crystal; symmetry; case; theory; remark; result
rhombohedral In4SnS8; R3m, #160; -; r2SCAN; signs depend on the cell's orientation; "piezoelectric stress coefficient (e15) -0.08 C/m²; piezoelectric stress coefficient (e22) 0.05 C/m²; piezoelectric stress coefficient (e31) -0.13 C/m²; piezoelectric stress coefficient (e33) 0.20 C/m²"
triclinic C8H11Cl2NPtSe; P-1, #2; -; HSE06; -; "calculated least direct gap 3.83 eV; calculated band gap with spin-orbit coupling 3.69 eV; calculated least direct gap with spin-orbit coupling 3.71 eV"
rhombohedral ZnMn3Cr8S16; R3m, #160; -; r2SCAN; -; "electron mass (in the ab plane) 0.87 m_e; electron mass (along c) 0.89 m_e"
tetragonal SrPdAgAs2(100) surface; P4/nmm, #129; d_slab = 8.8 Å; r2SCAN+D3(BJ)-ATM; -; work function 4.04 eV
In2Sn2S5; C2/m; -; r2SCAN+rVV10 shifted to the HSE06 gap; -; "refractive index at long wavelengths 3.15; electronic permittivity 9.89; refractive index at 589 nm 3.41; birefringence at long wavelengths 0.457; birefringence at 589 nm 0.441; onset of direct absorption at 1 per μm 0.68 eV"
orthorhombic KVO(AsO4); Pna2_1, #33; -; r2SCAN+U; -; "mean field temperature 57 K; Curie Weiss temperature 57 K"
monoclinic ordered In0.5Al1.5NP; Pm, #6; Sn replacing In, 1 out of 4; PET-OMat-S (machine-learned potential); -; substitution energy 0.54 eV
orthorhombic BiMoO4; Cmcm, #63; -; r2SCAN; -; volume 13.5 Å³ per atom
tetragonal RuRh4(001) surface; I4/m, #87; d_slab = 3.8 Å; mBEEF; -; work function 5.17 eV
D011 NiAl3(100) surface; -; outermost layer Al, subsurface Ni; r2SCAN; -; work function 4.30 eV
orthorhombic Ta4SiC2; Cmcm, #63; -; r2SCAN; -; "interband ε2 (0.5 eV) 80; interband ε2 (0.75 eV) 66; interband ε2 (1 eV) 48; interband ε2 (1.25 eV) 35; interband ε2 (1.5 eV) 25; interband ε2 (2 eV) 26"
tetragonal CoPd14Tl5BH4; P4/m, #83; -; r2SCAN; -; bulk modulus 145 GPa
monoclinic InTiSnCl6; C2, #5; -; r2SCAN+U+rVV10 shifted to the HSE06 gap; -; "calculated onset above band gap 0.18 eV; onset of direct absorption at 10 per μm 3.39 eV; direct absorption at 589 nm 0.00 per μm; efficiency of an ideal solar cell 0.5 μm thick by direct absorption 7.5 %"
tetragonal LaCoSi3; I4mm, #107; -; r2SCAN; -; "interband ε2 (0.5 eV) 40; interband ε2 (0.75 eV) 30; interband ε2 (1 eV) 19; interband ε2 (1.25 eV) 34; interband ε2 (1.5 eV) 32; interband ε2 (2 eV) 25"
orthorhombic LaAgPdAu; Pmmm, #47; -; PET-OMAD-S (machine-learned potential); doubtful: it relaxed to a cell whose proportions differ from the given one's by over 8%; formation energy -0.41 eV per atom
hexagonal LiBaAs; P-6m2, #187; Ge replacing As; r2SCAN+rVV10 with HSE06 band edges; -; emission width at 300 K (hole capture at charge -1) 0.26 eV
orthorhombic La6Mg5Ga; Cmmm, #65; -; r2SCAN; -; "interband ε2 (3 eV) 10; interband ε2 (5 eV) 5.0"
La2MnAuN; P4/mmm; -; r2SCAN; -; formation energy -0.94 eV per atom
orthorhombic PbPtO4; Cmmm, #65; -; MACE-MPA-0 (machine-learned potential); -; lowest optical phonon at the zone centre (negative if imaginary) -65.73 cm⁻¹
La3(BO3)S3; P-1; holes; r2SCAN + SOC; -; "Seebeck coefficient at 900 K (doping 1e+18 per cm³) 696 μV/K; Seebeck coefficient at 900 K (doping 1e+19 per cm³) 498 μV/K; Seebeck coefficient at 900 K (doping 1e+20 per cm³) 303 μV/K; Seebeck coefficient at 900 K (doping 1e+21 per cm³) 132 μV/K"
α-Ge3N4; -; Cr replacing Ge (site 2 of 2), 1 out of 12; r2SCAN; -; "lattice constant a 8.232 Å; lattice constant c 5.940 Å; mean distance from the doped site to its 4 nearest neighbours 1.840 Å; change in volume per atom 0.354 %"
monoclinic Rh3Pd2Pt3; C2/m, #12; -; r2SCAN; -; "field gradient Vzz (Pd) -0.90 ×10²¹ V/m²; field gradient's asymmetry (Pd) 0.17; quadrupole coupling size (Pd) 14.4 MHz; highest NQR line (Pd) 4.29 MHz"
orthorhombic Li3GaSiO5; Pna2_1, #33; -; r2SCAN; -; "bulk over shear modulus 1.70; longitudinal sound speed 6.98 km/s; transverse sound speed 4.01 km/s; mean sound speed 4.45 km/s; Debye temperature 613 K; minimum lattice thermal conductivity 1.8 W/(m K)"
tetragonal SrLaON; P4/mmm, #123; -; r2SCAN; -; "electrons per atom (filled shells, N 2p) 4.2; band centre from the valence band top (filled shells, N 2p) -1.39 eV"